A vacancy on the O sublattice in lanthanum oxytelluride (I4/mmm, no. 139) was studied in DFT-HSE06 (remark: further charges may be stable), where its (+2/+1) CTL above the VBM equals 0.97 eV, its (+2/+1) CTL below the CBM equals 1.81 eV, its (+1/0) CTL above the VBM equals 2.05 eV and its (+1/0) CTL below the CBM equals 0.73 eV.
A vacancy on the Ca sublattice in calcium scandate (Fd-3m, no. 227) was studied in DFT-HSE06, where its (+4/+3) CTL above the VBM equals 1.14 eV, its (+4/+3) CTL below the CBM equals 4.43 eV, its (-1/-2) CTL above the VBM equals 1.38 eV and its (-1/-2) CTL below the CBM equals 4.19 eV.